First-principles data

formula	space group	method	remark	result
trigonal AlZr3C2	P-3m1, trigonal	r2SCAN+rVV10	-	Wulff-averaged surface energy 1.939 J m-2; equilibrium morphology flatness 1.07; equilibrium crystal shape (ECS) elongation 1; particle sphericity from the Wulff construction 0.86; formation energy of a 5-nanometer particle -0.587 eV atom⁻¹
orthorhombic titanium diarsenide (TiAs2)	Pnnm, orthorhombic	r²SCAN	-	Wulff-averaged surface energy 0.93 J m-2; area fraction of the dominant facet family in the Wulff shape 28 %; equilibrium morphology flatness 1.11; equilibrium crystal shape (ECS) elongation 1.01; particle sphericity from the Wulff construction 0.95; formation energy of a 5-nanometer particle -0.569 eV atom⁻¹
orthorhombic silver metagermanate (Ag2GeO3)	P212121, orthorhombic	PBEsol	with most of the surface rearranged	Wulff-averaged surface energy 0.62 J m-2; equilibrium morphology flatness 1.252; equilibrium crystal shape (ECS) elongation 1.22; particle sphericity from the Wulff construction 0.92; formation energy of a 5-nanometer particle -0.781 eV atom⁻¹
rhombohedral HfMg2Sc2	R-3m, rhombohedral	r²SCAN	-	Wulff-averaged surface energy 1.08 J m-2; area fraction of the dominant facet family in the Wulff shape 25 %; equilibrium morphology flatness 1.238; equilibrium crystal shape (ECS) elongation 1; particle sphericity from the Wulff construction 0.94; formation energy of a 5-nanometer particle 0.224 eV atom⁻¹
K2NiF4-type NiPr2O4	-	r²SCAN	-	Wulff-averaged surface energy 1.13 J m-2; area fraction of the dominant facet family in the Wulff shape 45 %; equilibrium morphology flatness 1; equilibrium crystal shape (ECS) elongation 1.45; formation energy of a 5-nanometer particle -2.744 eV atom⁻¹